Calculated properties

formula & symmetry & theory & remark & result \\
\hline
Au$_{5}$Sn & R32 & PBEsol & - & volume of the conventional unit cell (hexagonal axes, 18 atoms) 321.8 Å³ \\
As$_{2}$Ni$_{8}$P & C2/m & r2SCAN & - & unit cell volume 249.9 Å³; number of formula units Z 2 \\
Y-124 (Ba$_{2}$YCu$_{4}$O$_{8}$) & Cmmm & r²SCANh & - & unit-cell volume 402.9 Å³; number of formula units Z 2 \\
1T-HfSe2 & P-3m1 & r²SCAN+rVV10 & - & unit-cell volume (Z = 1) 75.59 Å³ \\
IrSb & P6$_{3}$/mmc & vdW-DF3-opt2 & - & cell volume V (Z = 2) 78.95 Å³ \\
MgO$_{6}$Pt$_{3}$ & Cmmm & r2SCAN & - & conventional cell volume (Z = 2) 224.0 Å³ \\
LaNaTe$_{2}$ & R3m & PBEsol & - & volume of the unit cell (hexagonal axes, Z = 3) 413.3 Å³; volume per atom 34.44 Å³ \\
Al$_{4}$As$_{2}$PSb & Cm & optB88-vdW & - & cell volume V 390.0 Å³; number of formula units Z 2 \\
Ni$_{4}$YZn$_{2}$ & I4/mmm & r2SCAN & - & unit cell volume (Z = 2) 188.4 Å³; volume per atom 13.46 Å³ \\
PuPt2Si2 & P4/nmm & PET-OMat-S (machine-learned potential) & not the ground state & conventional cell volume 176.0 Å³; number of formula units Z 2 \\
CaCl$_{6}$Rh & R$\bar{3}$ & PBEsol & - & cell volume V (hexagonal axes, Z = 3) 550.5 Å³ \\
Al$_{14}$Mg$_{3}$O$_{24}$ & Cm & r2SCAN & - & conventional cell volume (82 atoms) 769.2 Å³ \\
GeNbSiZr & Pmm2 & PBE & - & volume of the unit cell 140.7 Å³; number of atoms in the cell 8 \\
SnPb3Si & R3m & LDA & - & cell volume V (hexagonal axes, 30 atoms) 1025 Å³ \\
magnesium peroxide (MgO$_{2}$) & Pa$\bar{3}$ & PBE & - & volume of the unit cell 118.8 Å³; number of atoms in the cell 12 \\
Ag$_{2}$MgS$_{4}$Sn & P$\bar{4}$2m & HSE06 & - & cell volume (8 atoms) 192.0 Å³ \\
anti-K2NiF4-type Bi$_{2}$Ca$_{4}$O & - & PET-OMat-S (machine-learned potential) & - & volume of the conventional unit cell 378.4 Å³; number of atoms in the cell 14; volume per atom 27.03 Å³ \\
AsIn$_{2}$PSr$_{2}$ & P$\bar{6}$m2 & r2SCAN & - & conventional cell volume 171.6 Å³; number of formula units Z 1 \\
GeInTe & C2/m & rVV10 & - & unit-cell volume 393.0 Å³; number of formula units Z 4 \\
BaRuFeS6 & P-6m2 & r2SCAN & - & unit cell volume (9 atoms) 203.7 Å³ \\
Al$_{2}$C$_{4}$Mo$_{3}$Ti$_{3}$ & P$\bar{3}$m1 & PET-MAD-S 1.6 (machine-learned potential) & - & cell volume (12 atoms) 149.0 Å³; volume per atom 12.42 Å³ \\
Cl$_{6}$PuTl$_{2}$ & P2$_{1}$/c & r²SCAN+U & - & unit cell volume 583.4 Å³; number of formula units Z 2; volume per atom 32.41 Å³ \\
HfZr2TiO8 & Cm & PET-OMat-S+D3(BJ) (machine-learned potential) & - & unit cell volume 325.6 Å³; number of atoms in the cell 24; volume per atom 13.57 Å³ \\
IO$_{4}$Rb & I4$_{1}$/a & SevenNet-0 (machine-learned potential) & - & unit cell volume 496.8 Å³; number of formula units Z 4 \\